DFT results

| crystal | symmetry | functional | PDOS(EF) of lanthanum 5d orbitals per eV per atom of La | PDOS(EF) of lanthanum 4f orbitals per eV per atom of La | PDOS(EF) of nickel 3d orbitals per eV per atom of Ni | PDOS(EF) of silicon 3p orbitals per eV per atom of Si |
|---|---|---|---|---|---|---|
| La₃Ni₂Si₄ | No. 12 | DFT-r2SCAN | 0.67 | 0.075 | 0.47 | 0.27 |